First-principles data

We ran r²SCAN on ordered Sr₀.₅Ca₀.₅CO₃ (space group C2/c) and found that its linear pressure coefficient of E_g is 15.4 meV/GPa, its calculated V(dE_g/dV) is -1.10 eV, its calculated rate of change of the minimum vertical gap with the natural logarithm of volume is -1.00 eV and its bulk modulus B is 71.5 GPa.

We ran r²SCAN on Cr₂MnK₂S₆ (space group C2/m) and found that its linear pressure coefficient of E_g is 24.2 meV/GPa, its calculated V(dE_g/dV) is -1.15 eV, its calculated rate of change of the minimum vertical gap with the natural logarithm of volume is -0.94 eV, its normalized volume derivative of the magnetic moment, (V/M)(dM/dV) is 0.38 and its bulk modulus B is 47.7 GPa.

When Er₃NdS₆ (space group P2₁/m) is calculated with r²SCAN (remark: 4f levels left out), the linear pressure coefficient of E_g is -36.9 meV/GPa, the calculated V(dE_g/dV) is 2.93 eV, the calculated rate of change of the minimum vertical gap with the natural logarithm of volume is 2.93 eV and the bulk modulus B is 79.5 GPa.

When ZnGdSbO (space group P4/nmm) is calculated with r²SCAN, the linear pressure coefficient of E_g is 8.0 meV/GPa, the calculated V(dE_g/dV) is -0.56 eV, the calculated rate of change of the minimum vertical gap with the natural logarithm of volume is -0.35 eV, the normalized volume derivative of the magnetic moment, (V/M)(dM/dV) is 0.01 and the bulk modulus B is 70.3 GPa.

When LiTlHPO3 (space group C2) is calculated with r²SCAN+rVV10, the linear pressure coefficient of E_g is -59.6 meV/GPa, the calculated V(dE_g/dV) is 1.66 eV, the calculated rate of change of the minimum vertical gap with the natural logarithm of volume is 0.78 eV and the bulk modulus B is 27.9 GPa.

When Ga₂FeS₄ (space group I-42m) is calculated with r²SCAN, the linear pressure coefficient of E_g is 10.9 meV/GPa, the calculated V(dE_g/dV) is -0.54 eV, the calculated rate of change of the minimum vertical gap with the natural logarithm of volume is -0.59 eV, the normalized volume derivative of the magnetic moment, (V/M)(dM/dV) is 0.07 and the bulk modulus B is 49.6 GPa.

When C20H24CoN14O4 (space group P-1) is calculated with r²SCAN+rVV10, the linear pressure coefficient of E_g is -10.0 meV/GPa, the calculated V(dE_g/dV) is 0.13 eV, the calculated rate of change of the minimum vertical gap with the natural logarithm of volume is 0.06 eV and the bulk modulus B is 13.1 GPa.

We ran r²SCAN on Zn₃LaP₃ (space group P6₃/mmc) and found that its linear pressure coefficient of E_g is -32.6 meV/GPa, its calculated V(dE_g/dV) is 2.52 eV, its calculated rate of change of the minimum vertical gap with the natural logarithm of volume is -0.36 eV and its bulk modulus B is 77.5 GPa.